First-principles data

- orthorhombic Ti3SnO [Cmcm]: Ziman's formula (on r2SCAN's electron-phonon coupling, with PBEsol's spin-orbit correction) phonon-limited TCR at 300 K (r2SCAN, including any SOC correction) 0.377 % per K